| Compound | Space group | Case | Theory | Remark | Result | experiment |
|---|---|---|---|---|---|---|
| CsTaOCl4 | C2 | - | r2SCAN+D3(BJ)-ATM | doubtful | hole mass (harmonic mean over directions) 1.863 m_e | - |
| Mn2O6Sr3 | I4/mmm, tetragonal | - | r2SCAN+U | - | largest spin moment within a sphere 3.11 μB | - |
| Hg2MgS3 | Cmc21, orthorhombic | - | SCAN0 | - | theoretical band gap 2.46 eV | - |
| O3RuSr | P63mc, hexagonal | - | r2SCAN+SOC | - | magnetic anisotropy constant -13.9 MJ/m³; magnetic anisotropy energy -6.0 meV per magnetic atom | O3RuSr (orthorhombic, Pnma): magnetic anisotropy constant = 0.64 MJ/m³ (0 K) |
| CuNd2RbS4 | Cmcm, orthorhombic | - | r2SCAN | 4f levels left out | energy above hull 0.0 meV/atom; density 4.64 g/cm³ | - |
| GaHfIr2 | I4/mmm, tetragonal | (001) biaxial strain, ε = -2.4% | r2SCAN | - | lattice constant a 4.088 Å; lattice constant c 7.292 Å; density 17.24 g/cm³; mean distance to the nearest neighbour 2.739 Å; shortest distance from Hf to its first shell of neighbours 2.739 Å; longest distance from Hf to its first shell of neighbours 2.890 Å | - |
| Cu3TiZr2 | P63/mmc, hexagonal | - | r2SCAN | - | largest atomic moment 0.37 μB; magnetisation 0.00 T; size of the spin polarisation at Fermi level 0.00 %; lead of parallel spins over the best other order -7 meV per magnetic atom | - |
| Co2Ga3RuZr3 | P-62m, hexagonal | - | r2SCAN | - | Neel temperature 368 K; mean field temperature 481 K | - |
| CsSn2Cl5 | I4/mcm | neutral Cl vacancy, site 16l at 0.16 0.66 0.37, Cl-rich | r2SCAN+rVV10 | - | unrelaxed formation energy 3.50 eV; change of net moment 1 μB | - |
| F5Rb2Ti | Immm, orthorhombic | (010) surface, 12.6 Å thick layer | optB88-vdW | - | work function 2.15 eV | - |
| IrLaO6Sr2 | P21/c, monoclinic | - | r2SCAN | - | plasma frequency 0.80 eV; rms Fermi velocity 1.22 ×10⁵ m/s; resistivity times mean free path 106 ×10⁻¹⁶ Ω m²; lowest plasma frequency 0.70 eV; highest plasma frequency 0.86 eV; resistivity times mean free path along best axis 89.8 ×10⁻¹⁶ Ω m² | - |
| Ag3CuIn2 | Pm, monoclinic | - | LDA | doubtful | density of states within about 0.4 eV of the Fermi level 0.246 states/eV per atom | - |